According to r²SCAN, LiBa<sub>3</sub>Ca<sub>4</sub> in R-3m, rhombohedral has a ΔE<sub>f</sub> of 0.1 eV atom⁻¹. At the HSE06 level, LiCaFeF6 in P-31c (remark: the magnetic order is undecided) shows a magnetization M of 0.0 μ_B/atom. According to HSE06, a disordered solid solution of YTi<sub>0.25</sub>Fe<sub>0.75</sub>O<sub>3</sub> in Pnma, orthorhombic has a theoretical band gap of 1.6 eV. According to r2SCAN+rVV10, K<sub>2</sub>Cr<sub>2</sub>TiTe<sub>6</sub> in C2/m, monoclinic has an intraband plasma frequency of 0.39 eV, a Fermi-surface rms average of v<sub>F</sub> of 1.81 ×10⁵ m/s, a ρλ of 751 ×10⁻¹⁶ Ω m², a minimum plasma energy ħω_p of 0.05 eV, an ω<sub>p</sub>,max of 0.49 eV and a figure of merit ρλ along the optimal transport axis of 497 ×10⁻¹⁶ Ω m². According to PET-OMat-S (machine-learned potential), VMn3Ge2C2 in P3m1 has an average volume per atom of 11 Å³/atom. At the HSE06 level, zinc on the aluminum site in CuZn<sub>2</sub>AlS<sub>4</sub> in I-42m, tetragonal (remark: further charges may be stable) shows a charge-state transition level (-1/0) referenced to the VBM of 0.42 eV and a charge-state transition level (-1/0) under the CBM of 2.66 eV. At the r²SCAN level, VRuB<sub>4</sub> in Pmmn, orthorhombic (spin-orbit: if heavy) shows a line resistivity at 8 nm linewidth and 300 K (square cross-section, r2SCAN with any spin-orbit coupling correction) of 14.5 μΩ·cm. According to r²SCAN, SrMg<sub>3</sub>Au in P2<sub>1</sub>/m, monoclinic has a real permittivity ε′ at 633 nm of -14 and an ε″(633 nm) of 13.